Within HSE06, Br3I5O2W2 in #1 (remark: doubtful: it includes the strain energy of another functional's geometry) is found to have an energy of mixing from WOBr4 and WOI4 in the I4 structure of 4.181 meV/atom.
Mg2ZnAs2 in Ibam was studied in r²SCAN, where its electrons per atom (filled shells, Zn 3d) equals 10, its band centre from the valence band top (filled shells, Zn 3d) equals -7.81 eV, its electrons per atom (filled shells, As 4s) equals 1.8, its band centre from the valence band top (filled shells, As 4s) equals -10.89 eV, its electrons per atom (filled shells, As 4p) equals 4.8 and its band centre from the valence band top (filled shells, As 4p) equals -2.74 eV.
Au2CaZn3 in #191 was studied in r²SCAN, where its colour CIELAB (L*) equals 91, its colour CIELAB (a*) equals 1, its colour CIELAB (b*) equals 5 and its colour CIELAB (C*) equals 5.
Within r2SCAN+U+rVV10, Br8Fe2Y in #8 is found to have a Neel temperature of 24 K, a mean field temperature of 35 K, a Curie Weiss temperature of -23 K, a magnon bandwidth of 5.2 meV, a fastest magnon speed of 2.3 km/s and a slowest magnon speed of 1.3 km/s.
Within r²SCAN, skutterudite CoAs3 in Im-3 is found to have a nearest neighbours (Co–As) of 2.33 Å.
AlK2NiO4 in #82 was studied in r2SCAN+U, where its shear modulus equals 31 GPa and its Young's modulus equals 80 GPa.
the HgCdTe2(100) [zincblende (110)]/ThO2(110) heterojunction was studied in r2SCAN+rVV10 with HSE06 band edges, where its valence offset (film less substrate) equals 1.95 eV and its conduction offset (film less substrate) equals -3.65 eV.
LaRu3Si2 in #191 was studied in r²SCAN (remark: metallic, and in good metals electrons carry most of the heat), where its bulk over shear modulus equals 1.68, its longitudinal sound speed equals 6.30 km/s, its transverse sound speed equals 3.63 km/s, its mean sound speed equals 4.03 km/s, its Debye temperature equals 470 K and its minimum lattice thermal conductivity equals 1.2 W/(m K).
Within r2SCAN+rVV10, gold cyanide in #183 is found to have a vibrational free energy (50 K) of 89 meV/atom, a vibrational free energy (100 K) of 84 meV/atom, a vibrational free energy (200 K) of 68 meV/atom, a vibrational free energy (298 K) of 43 meV/atom, a vibrational free energy (600 K) of -68 meV/atom and a vibrational free energy (1000 K) of -266 meV/atom.
B3Se in #164 was studied in r2SCAN+rVV10, where its density equals 3.40 g/cm³, its energy above competing phases equals 159 meV/atom and its cohesive energy equals 5.42 eV/atom.
Within r²SCAN, Ag3La3Sc2 in #71 is found to have a nearest neighbours (Sc–Ag) of 2.87 Å and a nearest neighbours (La–Ag) of 3.26 Å.
Within r²SCAN, HfO6Ti2 in #12 is found to have a shear modulus of 77.6 GPa, a Young's modulus of 203 GPa, a Poisson ratio of 0.31, a density of 5.95 g/cm³, a hydrostatic bulk modulus of 164 GPa and a universal anisotropy index of 1.4.
The 99Ru Mössbauer spectrum of Ge2In3La3Ru in #189 was studied in r²SCAN, where its isomer shift against Ru metal (Ru) equals -0.42 mm/s, its quadrupole coupling (Ru) equals 0.06 mm/s, its field gradient Vzz (Ru) equals 0.82 ×10²¹ V/m² and its field gradient's asymmetry (Ru) equals 0.00.
GaMo2Ti in #123 was studied in r²SCAN (remark: doubtful), where its mean Fermi velocity equals 5.445 10⁵ m/s.
ClEuF in #129 was studied in r²SCAN, where its mean electron mass equals 0.70 m_e.
Within r2SCAN with HSE06 band edges, the Y/GaSb(110) contact (remark: this method failed a lab check: a barrier's change between two contacts on one III–V crystal; this method failed a lab check: a barrier's change between two nitrides or other such compounds on Si or Ge) is found to have an electron barrier of 0.221 eV and a hole barrier of 0.316 eV.
Within HSE06, GaInO6SnZn in #146 is found to have a volume of 11.1 Å³/atom.
Within r²SCAN, B6ScZr2 in #191 is found to have an absorption of a small sphere in water (400 to 700 nm) of 12 μm²/μm³ and an absorption of a small sphere in water (700 to 1350 nm) of 8.2 μm²/μm³.
Within r²SCAN, Sr2InN2 in Cmce is found to have a states at the Fermi level per eV per atom of its element (Sr 4d) of 0.14, a states at the Fermi level per eV per atom of its element (In 5s) of 0.058, a states at the Fermi level per eV per atom of its element (In 5p) of 0.28 and a states at the Fermi level per eV per atom of its element (N 2p) of 0.60.
Cl4CuIn in #82 was studied in PBEsol, where its computed smallest direct gap equals 1.255 eV.
F4SrZn in #14 was studied in r²SCAN, where its field gradient Vzz (Sr) equals -6.94 ×10²¹ V/m², its field gradient's asymmetry (Sr) equals 0.95, its quadrupole coupling size (Sr) equals 51.2 MHz, its highest NQR line (Sr) equals 7.87 MHz, its field gradient Vzz (Zn) equals -7.24 ×10²¹ V/m² and its field gradient's asymmetry (Zn) equals 0.91.
Ca_Zr–La_Zr in monoclinic zirconium dioxide in #14 was studied in r²SCAN, where its lowest energy found relative to the nearest pair (charge -3, 4.56 Å apart) equals -0.05 eV.
hexagonal GaO3Y in #185 (at 600 kelvin) was studied in r²SCAN, where its lattice thermal conductivity within one 100 nm grain (a) equals 3.3 W/(m K), its lattice thermal conductivity within one 100 nm grain (b) equals 3.3 W/(m K) and its lattice thermal conductivity within one 100 nm grain (c) equals 5.0 W/(m K).
Within rMS-RPBEl, CoInO4 in #14 (in the IrInO4 lattice) is found to have a density of states within about 0.4 eV of the Fermi level of 0.406 states/eV per atom, a spin polarisation near the Fermi level of -93.05 % and a largest spin moment on one atom of 0.828 μB.
Ba2CaSn6 in #164 was studied in r²SCAN, where its mean Bader charge (Ba) equals 1.21 e, its mean Bader charge (Ca) equals 1.34 e and its mean Bader charge (Sn) equals -0.63 e.
the BaH2(100)/WSe2(0001) heterojunction was studied in r2SCAN+rVV10 with HSE06 band edges, where its valence offset (film less substrate) equals -0.582 eV and its conduction offset (film less substrate) equals 1.89 eV.
Within r2SCAN+rVV10, Cl4CuO2Rb2 in #139 is found to have an electron density of states mass of 4.3 m_e, an effective density of conduction states at 300 K of 2.2e+20 per cm³, a distance to the next conduction band of its spin of 0.52 eV and a hole mass of 8.4 m_e.
Within RPBE, the (100) surface of Ag2CdGeSe2Te2 in #5 (remark: relaxed again to a volume 10% larger than its try's) is found to have an adsorption energy of H by RPBE of 0.92 eV.
Within r2SCAN+D3(BJ), C5Ta2W3 in #38 is found to have a volume of 10.7 Å³/atom.
Br4Fr2IP in #107 was studied in HSE06, where its highest zone-centre vibration of the computed cell equals 344.3 cm⁻¹ and its energy of mixing from Fr2PBr5 and Fr2PI5 in the I4mm structure equals 8.188 meV/atom.
Within HSE06, In4Ni2Y in #139 is found to have a computed band gap of 0.00 eV.
Within r²SCAN, Al2Cs2O7Sb2 in #164 (at 600 kelvin) is found to have a median free path (heat carriers) of 9.2 nm, a median speed (heat carriers) of 2.2 km/s and a median lifetime (heat carriers) of 4.7 ps.